First-principles data

At the DFT (r2SCAN) level, CsLi5S3 in P4/mmm shows a net magnetic moment of 0.00 μB per formula unit.

According to DFT (r2SCAN), NaSrN in P-62m has a net magnetic moment per f.u. of 0.00 μB.

At the r2SCAN+rVV10 level, YTeSe in C2/m shows a total spin moment per formula unit of 0.00 μB.

At the DFT (r2SCAN) level, HfFeB2 in Pnma shows a total magnetic moment of 0.00 μB per formula unit.

At the PBE+U level, Ca3Mn2O7 in Cmc21 (remark: other calculations of this phase find no net moment) shows a magnetic moment of 6.0 μB per formula unit.

At the DFT (r2SCAN) level, K6MgSi8 in Pa-3 shows a total magnetic moment of 0.00 μB/formula unit.

At the DFT (PBEsol) level, PaNiP in P63/mmc shows a magnetic moment of 0.00 μB/formula unit.

At the hybrid DFT (HSE06) level, Sr7CoMn4Sb4O24 in P1 shows a net magnetic moment per f.u. of 13.00 μB.